Calculated properties

formula	symmetry	theory	result
HfO$_{12}$Ta$_{6}$	Imm2	DFT (r2SCAN)	cell volume V (38 atoms) 462.1 Å³
Ti3Pd3Ge2Si	P-62m	DFT (r2SCAN)	cell volume V 137.2 Å³; number of atoms in the cell 9; volume per atom 15.25 Å³